Q: What does HSE06 with spin–orbit coupling give for electrons in the conduction band of copper barium tin sulfide (BaCu2SnS4) (space group C2)?
A: The thermoelectric power (TEP) at 300 K with doping of 1e+18 per cubic centimetre is -363 μV K⁻¹, the thermoelectric power (TEP) at 300 K with doping of 1e+19 per cubic centimetre is -178 μV K⁻¹ and the thermoelectric power (TEP) at 300 K with doping of 1e+20 per cubic centimetre is -51 μV K⁻¹.

Task: estimate the r2SCAN with spin–orbit coupling result for holes in Pt2Sc2O7 (space group Fd-3m).
Answer: thermoelectric power (TEP) at 300 K with doping of 1e+18 per cubic centimetre 751 μV K⁻¹, thermoelectric power (TEP) at 300 K with doping of 1e+19 per cubic centimetre 553 μV K⁻¹, thermoelectric power (TEP) at 300 K with doping of 1e+20 per cubic centimetre 355 μV K⁻¹ and thermoelectric power (TEP) at 300 K with doping of 1e+21 per cubic centimetre 164 μV K⁻¹

Q: What does r2SCAN with spin–orbit coupling give for hole transport in Na2C6O4Br2·4H2O (space group P-1)?
A: The thermoelectric power (TEP) at 300 K with doping of 1e+18 per cubic centimetre is 692 μV K⁻¹, the thermoelectric power (TEP) at 300 K with doping of 1e+19 per cubic centimetre is 494 μV K⁻¹, the thermoelectric power (TEP) at 300 K with doping of 1e+20 per cubic centimetre is 294 μV K⁻¹ and the thermoelectric power (TEP) at 300 K with doping of 1e+21 per cubic centimetre is 80 μV K⁻¹.

Task: estimate the HSE06 with spin–orbit coupling result for electrons in the conduction band of cesium hexafluorohafnate (Cs2HfF6) (space group P-3m1).
Answer: thermoelectric power (TEP) at 300 K with doping of 1e+18 per cubic centimetre -416 μV K⁻¹, thermoelectric power (TEP) at 300 K with doping of 1e+19 per cubic centimetre -224 μV K⁻¹, thermoelectric power (TEP) at 300 K with doping of 1e+20 per cubic centimetre -71 μV K⁻¹ and thermoelectric power (TEP) at 300 K with doping of 1e+21 per cubic centimetre -25 μV K⁻¹

Q: What does HSE06 with spin–orbit coupling give for hole transport in SrGaAlTe4 (space group P4/nbm)?
A: The thermoelectric power (TEP) at 300 K with doping of 1e+18 per cubic centimetre is 464 μV K⁻¹, the thermoelectric power (TEP) at 300 K with doping of 1e+19 per cubic centimetre is 274 μV K⁻¹, the thermoelectric power (TEP) at 300 K with doping of 1e+20 per cubic centimetre is 119 μV K⁻¹ and the thermoelectric power (TEP) at 300 K with doping of 1e+21 per cubic centimetre is 43 μV K⁻¹.

Q: What does r2SCAN with spin–orbit coupling give for hole transport in cesium beryllium phosphate (CsBePO4) (space group Pnma)?
A: The thermoelectric power (TEP) at 300 K with doping of 1e+18 per cubic centimetre is 654 μV K⁻¹, the thermoelectric power (TEP) at 300 K with doping of 1e+19 per cubic centimetre is 455 μV K⁻¹, the thermoelectric power (TEP) at 300 K with doping of 1e+20 per cubic centimetre is 257 μV K⁻¹ and the thermoelectric power (TEP) at 300 K with doping of 1e+21 per cubic centimetre is 73 μV K⁻¹.

Q: What does HSE06 with spin–orbit coupling give for electrons in the conduction band of Cu2BeSiSe4 (space group I-42m)?
A: The thermoelectric power (TEP) at 300 K with doping of 1e+18 per cubic centimetre is -438 μV K⁻¹, the thermoelectric power (TEP) at 300 K with doping of 1e+19 per cubic centimetre is -247 μV K⁻¹, the thermoelectric power (TEP) at 300 K with doping of 1e+20 per cubic centimetre is -94 μV K⁻¹ and the thermoelectric power (TEP) at 300 K with doping of 1e+21 per cubic centimetre is -34 μV K⁻¹.

Q: What does HSE06 with spin–orbit coupling give for electrons in the conduction band of β-ruthenium tetraphosphide (space group P-1)?
A: The thermoelectric power (TEP) at 300 K with doping of 1e+18 per cubic centimetre is -489 μV K⁻¹, the thermoelectric power (TEP) at 300 K with doping of 1e+19 per cubic centimetre is -299 μV K⁻¹, the thermoelectric power (TEP) at 300 K with doping of 1e+20 per cubic centimetre is -158 μV K⁻¹ and the thermoelectric power (TEP) at 300 K with doping of 1e+21 per cubic centimetre is -73 μV K⁻¹.

Q: What does r2SCAN with spin–orbit coupling give for electrons in Zr2Be17 (space group R-3m) (remark: The undoped crystal's own electrons and holes change the coefficient by 10 μV/K or more up to 10²¹ per cm³ at 300 K, up to 10²¹ at 600 K and up to 10²¹ at 900 K, and the second set's often at heavier doping and lower temperature too. Those values, of which some even have their sign reversed, hang on the overlap, and on giving electrons and holes the same relaxation time)?
A: The thermoelectric power (TEP) at 300 K with doping of 1e+18 per cubic centimetre is 2 μV K⁻¹, the thermoelectric power (TEP) at 300 K with doping of 1e+19 per cubic centimetre is 2 μV K⁻¹, the thermoelectric power (TEP) at 300 K with doping of 1e+20 per cubic centimetre is 1 μV K⁻¹ and the thermoelectric power (TEP) at 300 K with doping of 1e+21 per cubic centimetre is -1 μV K⁻¹.

Q: What does HSE06 with spin–orbit coupling give for hole transport in Hg2Cd2ZnSe5 (space group I-4m2)?
A: The thermoelectric power (TEP) at 300 K with doping of 1e+18 per cubic centimetre is 444 μV K⁻¹, the thermoelectric power (TEP) at 300 K with doping of 1e+19 per cubic centimetre is 261 μV K⁻¹, the thermoelectric power (TEP) at 300 K with doping of 1e+20 per cubic centimetre is 124 μV K⁻¹ and the thermoelectric power (TEP) at 300 K with doping of 1e+21 per cubic centimetre is 38 μV K⁻¹.

Q: What does r2SCAN with spin–orbit coupling give for hole transport in matlockite-type terbium oxychloride?
A: The thermoelectric power (TEP) at 300 K with doping of 1e+18 per cubic centimetre is 626 μV K⁻¹, the thermoelectric power (TEP) at 300 K with doping of 1e+19 per cubic centimetre is 431 μV K⁻¹, the thermoelectric power (TEP) at 300 K with doping of 1e+20 per cubic centimetre is 258 μV K⁻¹ and the thermoelectric power (TEP) at 300 K with doping of 1e+21 per cubic centimetre is 137 μV K⁻¹.

Task: estimate the HSE06 with spin–orbit coupling result for holes in BaCu2Se2 (space group I4/mmm).
Answer: thermoelectric power (TEP) at 300 K with doping of 1e+18 per cubic centimetre 426 μV K⁻¹, thermoelectric power (TEP) at 300 K with doping of 1e+19 per cubic centimetre 238 μV K⁻¹, thermoelectric power (TEP) at 300 K with doping of 1e+20 per cubic centimetre 104 μV K⁻¹ and thermoelectric power (TEP) at 300 K with doping of 1e+21 per cubic centimetre 65 μV K⁻¹

Task: estimate the r2SCAN with spin–orbit coupling result for holes in MgSc2HfO6 (space group R3) (remark: The holes are so heavy that they may hop rather than move in bands, which the calculation assumes).
Answer: thermoelectric power (TEP) at 300 K with doping of 1e+18 per cubic centimetre 828 μV K⁻¹, thermoelectric power (TEP) at 300 K with doping of 1e+19 per cubic centimetre 630 μV K⁻¹, thermoelectric power (TEP) at 300 K with doping of 1e+20 per cubic centimetre 432 μV K⁻¹ and thermoelectric power (TEP) at 300 K with doping of 1e+21 per cubic centimetre 238 μV K⁻¹

Task: estimate the r2SCAN with spin–orbit coupling result for hole transport in tetragonal diarsenic pentoxide (remark: The holes are so heavy that they may hop rather than move in bands, which the calculation assumes).
Answer: thermoelectric power (TEP) at 300 K with doping of 1e+18 per cubic centimetre 678 μV K⁻¹, thermoelectric power (TEP) at 300 K with doping of 1e+19 per cubic centimetre 480 μV K⁻¹, thermoelectric power (TEP) at 300 K with doping of 1e+20 per cubic centimetre 285 μV K⁻¹ and thermoelectric power (TEP) at 300 K with doping of 1e+21 per cubic centimetre 115 μV K⁻¹

Task: estimate the r2SCAN with spin–orbit coupling result for electrons in the conduction band of potassium pentafluoroaluminate (K2AlF5) (space group P4/mmm).
Answer: thermoelectric power (TEP) at 300 K with doping of 1e+18 per cubic centimetre -437 μV K⁻¹, thermoelectric power (TEP) at 300 K with doping of 1e+19 per cubic centimetre -244 μV K⁻¹ and thermoelectric power (TEP) at 300 K with doping of 1e+20 per cubic centimetre -86 μV K⁻¹